Computed values

compound, symmetry, method, result
LaScO3, P-6m2, LDA, volume of the conventional unit cell (5 atoms) 89.34 Å³
TlInF6, R-3, HSE06, "unit cell volume (hexagonal axes, Z = 3) 405.4 Å³"
Ca6SnS8, Fm-3m, PET-OMat-S (machine-learned potential), volume of the conventional unit cell (Z = 4) 1479 Å³; volume per atom 24.65 Å³
NaTlSe, Pnma, HSE06+D3, conventional cell volume (12 atoms) 316.7 Å³; volume per atom 26.39 Å³
AgRuAu2, I-4m2, OFR2, unit cell volume 129.9 Å³; number of formula units Z 2
Mg2CdO3, P-3m1, r2SCAN, cell volume V 63.27 Å³; number of formula units Z 1; volume per atom 10.55 Å³
TlSbF6, R-3, r²SCAN+rVV10, "unit-cell volume (hexagonal axes, Z = 3) 368.4 Å³"
SrAg2Se2, I4/mmm, MS2, cell volume V 230.1 Å³; number of formula units Z 2
MoCu2, P6/mmm, BEEF-vdW, volume of the conventional unit cell 40.10 Å³; number of atoms in the cell 3
K2OsMoO6, P4/mmm, PBE, cell volume (10 atoms) 121.6 Å³
CaPb2S3, I4/mmm, SevenNet-l3i5 (machine-learned potential), volume of the unit cell 312.2 Å³; number of formula units Z 2
HfCu4Zn, F-43m, MACE-MPA-0 (machine-learned potential), conventional cell volume 327.0 Å³; number of formula units Z 4; volume per atom 13.63 Å³
GeGaAsSe, P3m1, LDA, unit cell volume 93.63 Å³; number of formula units Z 1
tetragonal ZrO2, -, HSE06, unit cell volume (6 atoms) 66.96 Å³
NiWSe4, P2/c, PBEsol, unit-cell volume (12 atoms) 221.5 Å³
LaPdInGa2, I-4m2, BEEF-vdW, unit-cell volume (10 atoms) 218.4 Å³
HfAu5, P-62m, OFR2, unit cell volume 104.8 Å³; number of formula units Z 1; volume per atom 17.46 Å³
C15 Laves phase CeIr2, -, r2SCAN, unit-cell volume 435.8 Å³; number of formula units Z 8; volume per atom 18.16 Å³
AgPbBr2Cl, Pm, r2SCAN, cell volume V 180.8 Å³; number of formula units Z 1
Rb3Ti3O(PO4)3(P2O7), Pca2_1, optB88-vdW, unit cell volume (Z = 4) 1731 Å³
Sc4SbSeBr4, P2/c, r2SCAN, unit cell volume 528.8 Å³; number of atoms in the cell 20; volume per atom 26.44 Å³
Ca2SnGeTe4, Cm, r²SCAN+rVV10, cell volume 503.2 Å³; number of atoms in the cell 16
Re3Al, Pm-3n, PBE, volume of the unit cell 118.5 Å³; number of formula units Z 2
LaRuIrP2, P4/nmm, PET-OMAD-S (machine-learned potential), unit cell volume (10 atoms) 166.9 Å³; volume per atom 16.69 Å³
BaMn2P2, I4/mmm, MS2, volume of the unit cell 206.4 Å³; number of formula units Z 2; volume per atom 20.64 Å³
antifluorite Mg2Sn, Fm-3m, r2SCAN, cell volume 309.0 Å³; number of formula units Z 4
CsRb2MgI5, Immm, PET-OMat-S (machine-learned potential), cell volume 873.9 Å³; number of atoms in the cell 18
cubic AlSb, -, LDA, unit-cell volume 226.8 Å³; number of atoms in the cell 8; volume per atom 28.35 Å³
LaMgPd2Ga2, P-3m1, r2SCAN, unit cell volume 118.5 Å³; number of formula units Z 1
Li2BaCu2Si2, R-3m, r2SCAN, unit-cell volume (hexagonal axes) 396.9 Å³; number of atoms in the cell 21
Cd5ZnS2Te4, Cm, PBEsol, unit-cell volume 712.9 Å³; number of atoms in the cell 24; volume per atom 29.70 Å³
cubic CsGeBr3, Pm-3m, SCAN, volume of the conventional unit cell (Z = 1) 167.8 Å³